{"compound": "Ti3Cu2O (titanium copper oxide)", "space_group": "No. 213", "method": "r2SCAN", "unit-cell volume (Z = 4) [Å³]": 301.4}
{"compound": "Sr2TiPtO6 (strontium titanium platinum oxide)", "space_group": "No. 87", "method": "HSE06", "volume of the unit cell (Z = 2) [Å³]": 239.1}
{"compound": "Nb3N2 (niobium nitride)", "space_group": "No. 167", "method": "r2SCAN", "unit cell volume (hexagonal axes) [Å³]": 372.9, "number of atoms in the cell": 30}
{"compound": "langasite-type Ba3Ga3NbSi2O14", "method": "r2SCAN", "cell volume V [Å³]": 328.2, "number of atoms in the cell": 23}
{"compound": "Ni-In-Sn compound NiIn4Sn4", "space_group": "No. 65", "method": "r2SCAN+rVV10", "cell volume [Å³]": 442.4, "number of formula units Z": 2}
{"compound": "CoCuTe4 (cobalt copper telluride)", "space_group": "No. 14", "method": "LDA", "cell volume [Å³]": 252.9, "number of formula units Z": 2, "volume per atom [Å³]": 21.08}
{"compound": "Ni2TiIn", "space_group": "Fm-3m", "method": "r2SCAN", "unit cell volume [Å³]": 223.2, "number of formula units Z": 4}
{"compound": "NiMo2", "space_group": "I4/mmm", "method": "PBE", "cell volume (Z = 2) [Å³]": 86.46}
{"compound": "Pt-Ti-Cu compound PtTiCu2", "space_group": "No. 65", "method": "r2SCAN", "conventional cell volume (Z = 2) [Å³]": 109.2}
{"compound": "Hf3GeO8", "space_group": "Immm", "method": "PBEsol", "cell volume (24 atoms) [Å³]": 279.0}
{"compound": "Mg4P6N12S", "space_group": "I-43m", "method": "MACE-MPA-0 (machine-learned potential)", "unit cell volume (Z = 2) [Å³]": 567.9}
{"compound": "Ti-Nb-Mo-Cu compound Ti6Nb7Mo3Cu2", "space_group": "No. 99", "method": "r2SCAN", "volume of the conventional unit cell [Å³]": 295.4, "number of atoms in the cell": 18}